- GaAl4P2As3 in Imm2: MACE-MPA-0 (machine-learned potential) cell volume 446.1 Å³, number of formula units Z 2
- CaSrBa2Li4P4 in C2/m: DFT (r2SCAN) cell volume 556.2 Å³, number of formula units Z 2
- Ca24AuHf3O32 in P4/mmm: DFT (r2SCAN) cell volume 863.4 Å³, number of formula units Z 1
- TiCoBi in F-43m: DFT (PBEsol) cell volume (Z = 4) 210.7 Å³
- AgLaO in P4/nmm: r2SCAN+D4 cell volume 126.7 Å³, number of formula units Z 2, volume per atom 21.11 Å³
- BaNa3Si3 in P6_3/m: DFT (r2SCAN) cell volume (Z = 2) 405.3 Å³
- InScO3 in R-3: hybrid DFT (HSE06) cell volume (hexagonal axes) 364.5 Å³, number of formula units Z 6
- HgCu2SiTeS3 in Cm: vdW-DF2 cell volume (16 atoms) 385.7 Å³
- LaScAg2F8 in I4/mmm: SevenNet-0 (machine-learned potential) cell volume 355.2 Å³, number of formula units Z 2, volume per atom 14.80 Å³
- K2O2 in Cmce: RPBE cell volume 340.2 Å³, number of atoms in the cell 16
- Rb2NiBr5 in I4mm: hybrid DFT (HSE06) cell volume (16 atoms) 572.7 Å³
- CsIr2P2 in I4/mmm: DFT (PBEsol) cell volume 217.7 Å³, number of atoms in the cell 10, volume per atom 21.77 Å³
- AlCuMg in Cmcm: DFT (r2SCAN) cell volume (Z = 4) 194.8 Å³
- CdMgGe4 in P2/m: DFT (r2SCAN) cell volume 130.3 Å³, number of formula units Z 1
- delta-PbCsI3: MS2 cell volume (Z = 4) 923.0 Å³, volume per atom 46.15 Å³
- Al2Zr5C3 in R-3m: DFT (PBEsol) cell volume (hexagonal axes, Z = 3) 485.9 Å³
- GaIn6P7 in R3: SevenNet-l3i5+D3(BJ) (machine-learned potential) cell volume (hexagonal axes, 42 atoms) 1038 Å³
- NiLa2O4 in P4/nmm: r2SCAN+U cell volume 198.7 Å³, number of atoms in the cell 14, volume per atom 14.19 Å³
- AlYBaS4 in P2_1/m: r2SCAN+rVV10 cell volume (14 atoms) 342.7 Å³
- ScGe in P21/m: hybrid DFT (HSE06) cell volume 76.06 Å³, number of formula units Z 2
- TaY6O12 in R-3: DFT (r2SCAN) cell volume (hexagonal axes, 57 atoms) 771.2 Å³
- AlBN2 in P-6m2: DFT (LDA) cell volume 41.29 Å³, number of formula units Z 1
- Al3GaAs3Sb in P3m1: DFT (r2SCAN) cell volume 195.5 Å³, number of formula units Z 1
- HfMn2Li3Se6 in C2/m: DFT (r2SCAN) cell volume (Z = 2) 478.1 Å³